First-principles data

[r2SCAN meta-GGA] ThPa2Hf2P5 (R-3m, No. 166): unit cell volume (hexagonal axes, Z = 3) = 624.6 Å³
[AM05] PtO (P4_2/mmc, No. 131): unit cell volume = 50.85 Å³, number of formula units Z = 2
[PET-OMAD-S (machine-learned potential)] AgSn (P6_3/mmc, No. 194): volume of the conventional unit cell (4 atoms) = 89.94 Å³
[r2SCAN meta-GGA] PdPtSi (P4/nmm, No. 129): conventional cell volume (Z = 2) = 90.29 Å³, volume per atom = 15.05 Å³